{"compound": "rhombohedral Au₄AgMg₂Y", "space_group": "R3̄m", "method": "r²SCAN", "ε″ (interband, 3 eV)": 9.1, "ε″ (interband, 5 eV)": 4.0}
{"compound": "triclinic C₈H₆Br₄", "space_group": "P1̄", "system": "P = 6 GPa", "method": "DD-RSH-CAM+SOC", "theoretical minimum direct band gap [eV]": 4.981}
{"compound": "Pt₂Te₃ (0001) [R3̄m]/CuAlO₂ (011̄2) [R3̄m] interface", "method": "r2SCAN+rVV10", "minimum interfacial distance [Å]": 2.97, "interface dipole Δ [eV]": 0.11}
{"compound": "RbTiO(AsO4)", "space_group": "Pna21", "method": "r²SCAN", "static ε_r": 19}
{"compound": "tetragonal Cu₂Pd₆Hf₁₇", "space_group": "I4/mmm", "method": "GGA-PBEsol", "E_form [eV/atom]": -0.4}
{"compound": "monoclinic Zn₇Au₃", "space_group": "C2/m", "method": "r²SCAN", "plasma frequency [eV]": 8.32, "rms band velocity at the Fermi level [×10⁵ m/s]": 12.9, "ρ_0 × λ [×10⁻¹⁶ Ω m²]": 9.66, "plasma frequency along the direction where it is lowest [eV]": 7.91, "maximum Drude plasma frequency [eV]": 8.63, "ρλ along the most favorable axis [×10⁻¹⁶ Ω m²]": 8.91}
{"compound": "tetragonal NiCrYBaO₅", "space_group": "P4mm", "method": "PET-OMat-S (machine-learned potential)", "c44 [GPa]": 38.24, "ν_VRH": 0.295, "speed of sound (longitudinal, polycrystalline) [km/s]": 6.046, "polycrystalline transverse sound velocity [km/s]": 3.261, "elastic Debye temperature θ_D [K]": 459.4}
{"compound": "monoclinic AuAgCu₂Pd", "space_group": "C2/m", "method": "r²SCAN", "⟨q_Bader⟩(Pd) [e]": -0.19, "⟨q_Bader⟩(Cu) [e]": 0.26, "⟨q_Bader⟩(Ag) [e]": 0.06, "⟨q_Bader⟩(Au) [e]": -0.39}
{"compound": "Sc5In2Si", "space_group": "I4/mcm", "method": "r²SCAN", "magnetic moment [μ_B/atom]": 0.1}
{"compound": "Sr2AgSb2", "space_group": "C2/m", "method": "r2SCAN+rVV10", "plasma frequency [eV]": 0.62, "rms band velocity at the Fermi level [×10⁵ m/s]": 3.19, "ρ_0 × λ [×10⁻¹⁶ Ω m²]": 474, "plasma frequency along the direction where it is lowest [eV]": 0.37, "maximum Drude plasma frequency [eV]": 0.80, "ρλ along the most favorable axis [×10⁻¹⁶ Ω m²]": 344}
{"compound": "orthorhombic AgHS", "space_group": "Aem2", "system": "under biaxial strain of -1.5% in the (100) plane", "method": "PET-OMat-S+D3(BJ) (machine-learned potential)", "lowest zone-center optical phonon frequency (negative if imaginary) [cm-1]": 39.38}
{"compound": "Rb2Ba2OTe2", "space_group": "I4/mmm", "method": "r²SCAN", "magnetic moment [μ_B/atom]": 0.0}
{"compound": "tetragonal CrMnCoO₄", "space_group": "P4₁22", "method": "HSE", "magnitude of the largest Mn magnetic moment within atomic spheres [μB]": 4.00, "magnitude of the largest Cr magnetic moment within atomic spheres [μB]": 2.48}
{"compound": "tetragonal Fe₂Sr₂OSe₂F₂", "space_group": "I4/mmm", "system": "T = 300 K", "method": "r²SCAN", "50% thermal conductivity accumulation frequency [cm-1]": 72, "90% thermal conductivity accumulation frequency [cm-1]": 211}
{"compound": "CuAu-ordered GaAlAs2", "space_group": "P-4m2", "system": "at 2 GPa", "method": "DD-PBE0", "theoretical minimum direct band gap [eV]": 1.746}
{"compound": "triclinic Ge₂Si₁₃As", "space_group": "P1", "system": "dopants on mutually distant sites", "method": "GGA-PBEsol", "remark": "doubtful", "pair binding energy (negative = bound) [eV]": 0.006}
{"compound": "hexagonal Ga₂Co₃Dy", "space_group": "P6/mmm", "method": "r²SCAN", "g(E_F) [per eV per atom]": 0.56}
{"compound": "rhombohedral MgCN₂ (magnesium cyanamide)", "space_group": "R3̄m", "method": "HSE06+D3", "theoretical band gap [eV]": 5.1}
{"compound": "monoclinic MgAgP₂O₇", "space_group": "C2", "method": "HSE", "theoretical band gap [eV]": 2.2}
{"compound": "cubic TiCu₃Se₄", "space_group": "P4̄3m", "method": "r²SCAN", "incompressibility [GPa]": 32}
{"compound": "monoclinic NbTlOBr₄", "space_group": "C2", "method": "r2SCAN+rVV10 and r2SCAN", "frequency of the most intense Raman mode [cm-1]": 694, "% of total integrated Raman intensity in the dominant peak": 23, "Raman scattering efficiency of the most intense mode [×10⁻⁹ per cm per sr]": 2100, "combined scattering efficiency of all Raman-active modes [×10⁻⁹ per cm per sr]": 9100, "orientationally averaged clamped-ion permittivity": 5.22}
{"compound": "orthorhombic LiB₆C", "space_group": "Amm2", "system": "electron transport", "method": "r2SCAN+SOC", "Seebeck coefficient α for a doping density of 1e+18/cm³ at 900 K [uV/K]": -499, "Seebeck coefficient α for a doping density of 1e+19/cm³ at 900 K [uV/K]": -303, "Seebeck coefficient α for a doping density of 1e+20/cm³ at 900 K [uV/K]": -129}
{"compound": "HfTiZn6", "space_group": "P4/mmm", "method": "r²SCAN", "modulus of rigidity (G) [GPa]": 43.3, "Young's modulus [GPa]": 115, "Poisson's ratio (μ)": 0.33, "density ρ [g/cm³]": 8.39, "bulk modulus (K) [GPa]": 111, "A_U": 4.4}
{"compound": "HfZr2Ru3", "space_group": "P-3m1", "method": "r²SCAN", "E_form [eV/atom]": -0.8}